Formula	Symmetry	Theory	Result
Co2PSb	P-6m2	GGA-PBEsol	cell volume V 55.62 Å³; number of formula units Z 1; volume per atom 13.91 Å³
ScNiPt2 intermetallic	No. 123	r²SCAN	unit cell volume 59.00 Å³; number of atoms in the cell 4
Sc3CrC2N2	No. 194	r²SCAN	conventional cell volume 174.6 Å³; number of atoms in the cell 16
Ti2SnMoS8 (titanium tin molybdenum sulfide)	No. 12	MACE-MPA-0 (machine-learned potential)	cell volume V 501.2 Å³; number of formula units Z 2